DFT results

## PbSiO3 (lead(II) metasilicate) (Pnma)
PBE results
volume of the unit cell (20 atoms): 328.8 Å³

## Ga2Ag2S3Se (C2)
PBEsol results
unit cell volume: 347.5 Å³
number of atoms in the cell: 16

## Pt7Mn2K4 (C2/m)
PBE results
volume of the unit cell (Z = 2): 570.2 Å³

## Cs2ClF (P4/mmm)
r²SCAN results
cell volume V: 146.3 Å³
number of atoms in the cell: 4
volume per atom: 36.59 Å³

## Zn2Pd2Ca (I4/mmm)
HSE12s results
unit cell volume: 192.2 Å³
number of formula units Z: 2

## CrSbS2 (C2/m)
HSE12s results
volume of the unit cell: 167.4 Å³
number of formula units Z: 2

## NbMg2N3 (Fddd)
r²SCAN results
unit cell volume: 998.4 Å³
number of atoms in the cell: 96

## Ir3Rb2CsSe6 (Cm)
HSE06 results
cell volume V (24 atoms): 588.9 Å³